Simulation summary

DFT (r2SCAN) gives BaNiCuAs2 (space group I-4m2) a volume-specific absorption cross-section σ_abs/V of a small sphere in H₂O (400–700 nm) of 22 μm²/μm³ and a volume-specific absorption cross-section σ_abs/V of a small sphere in H₂O (700–1350 nm) of 14 μm²/μm³.